First-principles data

Cu$_3$Ni (space group Fm-3m, No. 225), in the Cu$_3$Al lattice by DFT (r2SCAN) → mean nearest-neighbour distance 2.505 Å, mean bond length between the Ni site and its 8 nearest neighbours 2.505 Å
Ba$_2$ZnSbO$_6$ (space group Fm-3m, No. 225) by DFT (r2SCAN) → enthalpy of formation -2.15 eV/atom
BaMg$_2$Ga$_2$N$_4$ (space group Cm, No. 8) by DFT (r2SCAN) (remark: signs depend on the cell's orientation) → second-order NLO tensor element d$_{12}$ -8.39 pm/V, second-order NLO tensor element d$_{13}$ 7.60 pm/V, second-order NLO tensor element d$_{11}$ 6.09 pm/V, second-order NLO tensor element d$_{33}$ -5.94 pm/V, second-order NLO tensor element d$_{31}$ -2.27 pm/V, second-order NLO tensor element d$_{32}$ 1.75 pm/V
Fr3CoO3 (space group P21/m) by r2SCAN+U+rVV10 → E$_{hull}$ 0.0 meV/atom, calculated density 7.02 g/cm³, formation energy with SOC -1.357 eV/atom